Calculated properties

orthorhombic intermetallic La2PdSn6 [Amm2] by r²SCAN → interband ε2 (0.5 eV) 57, interband ε2 (0.75 eV) 55, interband ε2 (1 eV) 38, interband ε2 (1.25 eV) 30, interband ε2 (1.5 eV) 26, interband ε2 (2 eV) 18
monoclinic intermetallic Nb5V2Mo4 [C2/m] by r²SCAN → interband ε2 (3 eV) 21, interband ε2 (5 eV) 17
Sr3In2Ga2 [C2/m] by r²SCAN → interband ε2 (0.5 eV) 21, interband ε2 (0.75 eV) 28, interband ε2 (1 eV) 20, interband ε2 (1.25 eV) 22, interband ε2 (1.5 eV) 18, interband ε2 (2 eV) 18
orthorhombic thorium gold carbide Th3AuC [Cmcm] by r²SCAN → interband ε2 (0.5 eV) 82, interband ε2 (0.75 eV) 56, interband ε2 (1 eV) 46, interband ε2 (1.25 eV) 40, interband ε2 (1.5 eV) 33, interband ε2 (2 eV) 20
orthorhombic intermetallic Hf2IrPd [Cmcm] by r²SCAN → interband ε2 (3 eV) 11, interband ε2 (5 eV) 11
tetragonal yttrium aluminum telluride Y5AlTe4 [I4/m] by r2SCAN+rVV10 → interband ε2 (3 eV) 5.5, interband ε2 (5 eV) 7.4
Ca2MgIn6 [P6/mmm] by r²SCAN → interband ε2 (0.5 eV) 106, interband ε2 (0.75 eV) 74, interband ε2 (1 eV) 41, interband ε2 (1.25 eV) 31, interband ε2 (1.5 eV) 26, interband ε2 (2 eV) 21
hexagonal intermetallic YCuIn [P63/mmc] by r²SCAN → interband ε2 (3 eV) 7.1, interband ε2 (5 eV) 7.8